Calculated properties

Crystal & Space group & Case & Functional & Remark & Result \\
\hline
rhombohedral Bi3Se4(0001) covered by fcc gold(111) & - & - & r2SCAN+rVV10 & - & work of separation 0.674 J/m²; shortest distance across 2.72 Å; contact potential 0.476 eV \\
CsLiNd2S4 & #63 & - & r2SCAN+rVV10 & - & electron mass (along a) 0.30 m_e; electron mass (along b) 0.85 m_e; electron mass (along c) 1.6 m_e \\
Ga2AlN3 & Pm & neutral Al-on-Ga antisite (site 3 of 4), 24-atom cell, from the pure elements & LAK & doubtful: it includes the strain energy of another functional's geometry & formation energy -1.88 eV \\
LuMoGe & #63 & - & r2SCAN meta-GGA & - & density 10.33 g/cm³; energy above competing phases 221 meV/atom; cohesive energy 4.99 eV/atom; states at Fermi level 0.67 per eV per atom \\
LaYSe2 & #160 & - & r2SCAN+rVV10 & - & mean Bader charge (La) 1.27 e; mean Bader charge (Y) 1.76 e; mean Bader charge (Se) -1.52 e \\
Ca3Ag2Al7 & R-3m & - & r2SCAN meta-GGA & - & states at the Fermi level per eV per atom of its element (Ca 3d) 0.42; states at the Fermi level per eV per atom of its element (Ag 4d) 0.046; states at the Fermi level per eV per atom of its element (Al 3p) 0.34 \\
C9H10N2O & P-1 & - & r2SCAN+rVV10 & - & field gradient Vzz (O) 16.3 ×10²¹ V/m²; field gradient's asymmetry (O) 0.90; quadrupole coupling size (O) 10.1 MHz; highest NQR line (O) 2.72 MHz \\
Sr6Au(CN2)2N3 & #18 & - & r2SCAN shifted to the HSE06 gap & - & refractive index at 589 nm (along a) 2.77; refractive index at 589 nm (along b) 2.25; refractive index at 589 nm (along c) 2.26 \\